compound & symmetry & case & method & remark & static dielectric constant & experimental value \\
\hline
Co$_{2}$GeO$_{3}$ & P$\bar{1}$ & - & r2SCAN+U and HSE06 & - & 11.2 & - \\
Zn$_{4}$P$_{6}$ON$_{12}$ & I$\bar{4}$3m & - & r2SCAN & - & 8.6 & - \\
LiNbO2 & P63/mmc & +1% biaxial strain in the (10-10) plane & SOGGA & - & 14.8 & - \\
Sn$_{2}$O$_{3}$ (tin oxide) & P2$_{1}$/c & - & r2SCAN & - & 17.3 & - \\
CdZnS$_{2}$ (cadmium zinc sulfide) & Pna2$_{1}$ & - & r2SCAN & - & 8.8 & - \\
K$_{2}$TeBr$_{4}$I$_{2}$ & I4/m & - & PBEsol & - & 10.0 & - \\
perovskite KMgF$_{3}$ & - & - & r2SCAN & - & 6.2 & static permittivity 5.98 \\
BaSnSeO$_{6}$ & P312 & - & PBEsol & - & 11.2 & - \\
CsNbO$_{2}$F$_{2}$ & Pc & - & r2SCAN & - & 15.8 & - \\
ErZnAsO & P4/nmm & - & r2SCAN & - & 25.7 & - \\
orthorhombic Zn₃SSeTe & Imm2, orthorhombic & - & PBEsol & doubtful & 10.7 & - \\
Ta2O5 & Pmmn & - & r2SCAN & - & 39.1 & Ta2O5 (phase not stated): static permittivity 25 (298 K, approximate) \\
2H β-GaSe & - & - & r2SCAN and r2SCAN+rVV10 & - & 8.9 & static permittivity 10.6 (hexagonal, in the basal plane) \\
CaBeB$_{2}$O$_{5}$ & P2$_{1}$/c & - & r2SCAN & - & 9.4 & - \\
Ag$_{2}$ZnCoF$_{6}$ (silver zinc cobalt fluoride) & P2$_{1}$/c & - & r2SCAN+U and HSE06 & - & 8.7 & - \\
BaSr$_{2}$Al$_{4}$O$_{9}$ (barium strontium aluminum oxide) & R$\bar{3}$m & - & r2SCAN & - & 15.3 & - \\
Tb$_{2}$Ti$_{2}$O$_{5}$S$_{2}$ & I4/mmm & - & HSE06 & - & 34.3 & - \\
Sr2Cu2ZnO2Se2 & I4/mmm & - & r2SCAN & - & 17.2 & - \\
NiFeGaO$_{4}$ (nickel iron gallium oxide) & P4$_{1}$22 & - & r2SCAN+U and HSE06 & - & 11.6 & - \\
Ba2TeSe2 & I4/mmm & - & r2SCAN and r2SCAN+rVV10 & - & 17.1 & - \\
RbAuS (rubidium gold sulfide) & Cmcm & - & r2SCAN and r2SCAN+rVV10 & - & 7.4 & - \\
SnGe3O8 & Immm & - & r2SCAN & - & 14.6 & - \\
Al$_{2}$SnSe (aluminum tin selenide) & I$\bar{4}$2d & under biaxial strain of +2% in the (110) plane & PBEsol & doubtful & 17.3 & - \\
Zn$_{2}$SnGeAs$_{4}$ & I$\bar{4}$ & - & r2SCAN & - & 15.7 & - \\
TlGeS$_{2}$ & Pnma & - & r2SCAN and r2SCAN+rVV10 & - & 27.8 & - \\
MgZnSe$_{2}$ (magnesium zinc selenide) & Cm & - & PBEsol & - & 8.7 & - \\
AgScS$_{2}$ (silver scandium sulfide) & P$\bar{3}$m1 & - & r2SCAN & - & 25.3 & - \\
RbKNaRhH$_{6}$ & P3m1 & - & r2SCAN & - & 5.9 & - \\
Mg$_{2}$Al$_{3}$GaO$_{8}$ (magnesium aluminum gallium oxide) & Cm & - & r2SCAN & - & 8.8 & - \\
Mg6PbO8 & Fm-3m & - & PBEsol & - & 11.8 & - \\
BaAu$_{2}$SiSe$_{4}$ & C222$_{1}$ & - & r2SCAN+rVV10 & - & 11.9 & - \\
aeschynite-type YCrWO$_{6}$ & - & - & r2SCAN+U and HSE06 & - & 17.4 & - \\